DFT results

strontium rhodium tin silicide (SrRh6Sn3Si) (space group P-6m2)
functional: r2SCAN
unit cell volume: 191.9 Å³
number of formula units Z: 1

lithium lanthanum protactinium telluride (Li2LaPaTe4) (space group P2/m)
functional: r2SCAN+rVV10
unit cell volume (Z = 1): 241.0 Å³

gold scandium sulfide (AuScS2) (space group C2/c)
functional: r2SCAN
unit cell volume (Z = 4): 348.5 Å³

Sc3BN4 (space group Cmc21)
functional: PBE
unit cell volume (32 atoms): 370.9 Å³

stishovite (silica)
functional: r2SCAN+D3(BJ)
unit cell volume: 46.39 Å³
number of atoms in the cell: 6

Li7N2Cl (space group R3m)
functional: r2SCAN
unit cell volume (hexagonal axes): 340.5 Å³
number of atoms in the cell: 30